formula, theory, cell volume V [Å³], number of formula units Z
alpha-BiB3O6, revPBE+D3, 224.0, 2